- Cu3Au3Ga (space group P63/m): r2SCAN meta-GGA mean interband ε2 from 800 to 2500 nm 49
- monoclinic Y₂(CN₂)₃ (space group C2/m, No. 12): GW (G₀W₀@r2SCAN) calculated band gap 4.34 eV
- BiTiO3 (space group R-3c): GGA-PBEsol energy of formation -2.11 eV/atom
- RbMgCrBr6 (space group P312), (11-20) surface, 6.6 Å film: HISS surface electron affinity 5.21 eV
- tetragonal Ni₂Sn (space group P4/nmm, No. 129): MACE-MPA-0 (machine-learned potential) lowest optical phonon at the zone centre (negative if imaginary) 80.06 cm⁻¹
- trigonal CaLa₂As₃ (space group P3̄m1, No. 164): r2SCAN+rVV10 absorption of a small sphere in water (400 to 700 nm) 14 μm²/μm³, absorption of a small sphere in water (700 to 1350 nm) 14 μm²/μm³
- tetragonal BaMgIn₂Ga (space group I4̄m2, No. 119): r2SCAN meta-GGA interband ε2 (0.5 eV) 38, interband ε2 (0.75 eV) 33, interband ε2 (1 eV) 26, interband ε2 (1.25 eV) 24, interband ε2 (1.5 eV) 26, interband ε2 (2 eV) 28
- monoclinic Cs₆Cu₂Si₂Te₇Se (space group Cm, No. 8): r2SCAN meta-GGA Debye mean of the sound speeds 1.36 km/s, highest sound speed in any direction 2.87 km/s, lowest sound speed in any direction 0.99 km/s, acoustic impedance of a polycrystal 9.9 MRayl, least lattice thermal conductivity at 300 K by Cahill's model 0.22 W/(m K)
- monoclinic Mn₃Cr₃O₈ (space group C2/m, No. 12): r2SCAN+U elastic constant (C44) 44.1 GPa, elastic constant (C55) 57.9 GPa, elastic constant (C66) 66.8 GPa, elastic constant (C15) -17.0 GPa, elastic constant (C25) 20.3 GPa, elastic constant (C35) -4.4 GPa
- trigonal InAl₂AsSb₂ (space group P3m1, No. 156): BEEF-vdW lowest optical phonon at the zone centre (negative if imaginary) 36.93 cm⁻¹
- monoclinic Sc₃MgO (space group Cm, No. 8): r2SCAN meta-GGA electrons outside the atoms per formula unit 0.20
- orthorhombic CaSn₂O₃ (space group Pnma, No. 62), calculated at 300 K: r2SCAN+rVV10 lattice thermal conductivity 6.1 W/(m K), isotopically pure lattice thermal conductivity 6.2 W/(m K), lattice thermal conductivity in 100 nm grains 3.5 W/(m K), lattice thermal diffusivity 3.1 mm²/s, isochoric heat capacity 1.95 MJ/(m³ K), heat capacity weighted anharmonic linewidth percent of frequency 2.2
- tetragonal Au₂Zn₂In (space group P4/mbm, No. 127): r2SCAN meta-GGA mean interband ε2 from 800 to 2500 nm 69
- HgF (space group I4/mmm): DFT-LDA calculated smallest direct gap 2.577 eV
- tetragonal CmFeAsO (space group P4/nmm, No. 129): r2SCAN meta-GGA hole mass (in the ab plane) 0.48 m_e, hole mass (along c) 8.5 m_e
- bcc W(110) on Cu₃NbSe₄(100): r2SCAN+rVV10 shortest distance across 2.55 Å, interface dipole -0.17 eV